Calculated properties

* hexagonal BaZnSi in No. 187: r2SCAN K0 48 GPa
* MgNiIn in Pnma, (100) surface, 17.0 Å film: r²SCAN+rVV10 surface energy γ 1.35 J m-2
* PSe2 in C2/m: r²SCAN+rVV10 electron m* (∥ b) 0.20 m_e, effective electron mass at 11° to the a direction 0.33 m_e, conduction-band effective mass at 11° from the normal to the (001) plane 1.2 m_e
* monoclinic Cs3Cr2Se4 in No. 15: r²SCAN+rVV10 mean Bader basin volume V_Bader of Cs 38.2 Å3, mean Bader basin volume V_Bader of Cr 14.3 Å3, mean Bader basin volume V_Bader of Se 38.7 Å3
* tetragonal BaYS2F in No. 123: r²SCAN+rVV10 dE_g/dP -16.7 meV/GPa, calculated band gap volume deformation potential 1.15 eV, calculated hydrostatic deformation potential of the lowest direct gap (dE/d ln V) 1.74 eV, bulk modulus 69.1 GPa
* rhombohedral ZnInPS in No. 160, Zn vacancy: r²SCAN with HSE06 band edges (remark: further charges may be stable) unpaired electron number in the q = -1 state 1, unpaired electron number in the q = -2 state 0.00
* BaLaCuS3 in Pnma, (101) surface, ending in Cu over S and S: r2SCAN surface energy γ 0.57 J m-2
* tetragonal zinc thiogallate in No. 111, interstitial S, optimal growth conditions for forming the defect: r²SCAN with HSE06 band edges midgap formation energy 2.03 eV
* orthorhombic K6H4S in No. 63: r²SCAN+rVV10 hull distance 34 meV atom⁻¹, atomization energy per atom 2.17 eV per atom, density 1.64 g/cc
* orthorhombic ScZnGaAl in No. 47: r2SCAN n(Sc 3d) per atom summed over filled states 2.2, occupied Sc 3d band center relative to the Fermi level -1.89 eV, n(Zn 3d) per atom summed over filled states 9.9, occupied Zn 3d band center relative to the Fermi level -7.52 eV, n(Ga 4s) per atom summed over filled states 1.2, occupied Ga 4s band center relative to the Fermi level -6.58 eV
* rhombohedral PbNiIn2O6 in No. 146: r²SCAN+U CBM effective mass 0.20 m_e
* YGaSi in Imma: r2SCAN (remark: metallic, and in good metals electrons carry most of the heat) K/μ 1.49, longitudinal speed of sound 5.70 km s⁻¹, shear wave velocity 3.39 km s⁻¹, average sound speed v_avg 3.75 km s⁻¹, TD 413 K, minimum lattice thermal conductivity κ_min 0.95 W/(m·K)
* orthorhombic Rh3Zn5 in No. 65: r2SCAN stiffness matrix element C11 166 GPa, stiffness matrix element C12 177 GPa, stiffness matrix element C13 150 GPa, stiffness matrix element C22 267 GPa, stiffness matrix element C23 92.4 GPa, stiffness matrix element C33 275 GPa
* orthorhombic CaTi2N3 in No. 71: r2SCAN stiffness matrix element C44 137 GPa, stiffness matrix element C55 44.5 GPa, stiffness matrix element C66 140 GPa
* monoclinic YInS3 in No. 11, at a temperature of 300 K: r²SCAN+rVV10 median vg (heat carriers, lowest-κ direction) 1.3 km s⁻¹, median lifetime of phonons carrying heat along the worst-conducting direction 19 ps
* R-3m KSmS2(0001) on P42/nmc ZrO2(101): r²SCAN+rVV10 ideal work of separation 0.207 J m-2, minimum interfacial distance 2.91 Å, potential step due to the interface dipole -0.460 eV
* MgCoCl4·8H2O in P-1: r²SCAN+U+rVV10 shifted to the HSE06 gap RI at 589 nm (vibration direction 42° from a) 1.58, refractive index n at 32° from [010] (λ = 589 nm) 1.60, RI at 589 nm (vibration direction 49° from a) 1.63
* Cu6TaNbSe8 in F-43m: r2SCAN cell volume per atom 22.7 Å³ per atom
* spinel MgRh2O4: r2SCAN average on-site harmonic force constant for magnesium 168 N/m, average on-site harmonic force constant for rhodium 511 N/m, average on-site harmonic force constant for oxygen 236 N/m
* BaPd2Al in R-3m: r2SCAN (remark: metallic, and in good metals electrons carry most of the heat) K/μ 2.65, longitudinal speed of sound 3.65 km s⁻¹, shear wave velocity 1.83 km s⁻¹, average sound speed v_avg 2.05 km s⁻¹, TD 212 K, minimum lattice thermal conductivity κ_min 0.49 W/(m·K)
* trigonal Nb4C3Sb2 in No. 164: r²SCAN+rVV10 density 7.57 g/cc, atomization energy per atom 6.72 eV per atom, density of states at the Fermi level 0.412 per eV per atom
* rhombohedral Mg4PdPt3 in No. 166: r2SCAN Pd 4d partial density of states at the Fermi level per eV per Pd atom 0.31, Pt 5d partial density of states at the Fermi level per eV per Pt atom 0.30
* rhombohedral Ba3In(BO3)3 in No. 148, neutral B vacancy, B-rich: r2SCAN formation enthalpy 9.18 eV
* monoclinic CrV2O6 in No. 5: r²SCAN+U effective density of states at the valence band edge at 300 K 3.8e+20 cm⁻³, VB1–VB2 splitting in the spin channel of the VBM 0.01 eV, absolute energy difference between the majority- and minority-spin VBMs 1.88 eV